Simulation summary

Q: What does r²SCAN give for Li3Np2ZrS6 (C2/m, no. 12)?
A: The absolute local spin moment on Np including SOC is 3.47 μB and the absolute local spin moment on Zr including SOC is 0.35 μB.

Q: What does r²SCAN give for Ca3Ni8Pt (R-3m, no. 166)?
A: The absolute local spin moment on Ni including SOC is 0.51 μB and the total m_s (with SOC) is 3.40 μB per formula unit.

Q: What does r²SCAN give for Hf4Ni7Ge6 (Im-3m, no. 229)?
A: The absolute local spin moment on Ni including SOC is 0.28 μB and the total m_s (with SOC) is 2.55 μB per formula unit.

Task: estimate the r²SCAN result for GdScAu2Ge2 (P3m1, no. 156).
Answer: absolute local spin moment on Gd including SOC 7.04 μB

Q: What does r²SCAN give for CdFePa2O8 (I-4, no. 82)?
A: The absolute local spin moment on Fe including SOC is 3.00 μB.

Q: What does r2SCAN+U give for NaPu2F8 (P-1, no. 2)?
A: The absolute local spin moment on Pu including SOC is 3.86 μB and the total m_s (with SOC) is 8.69 μB per formula unit.

Task: estimate the r2SCAN+U result for MnV3Sb2(PO4)6 (P1, no. 1).
Answer: absolute local spin moment on Mn including SOC 4.10 μB and total m_s (with SOC) 10.00 μB per formula unit

Q: What does r2SCAN+U give for TiTaVO6 (P4_2nm, no. 102)?
A: The absolute local spin moment on V including SOC is 1.52 μB.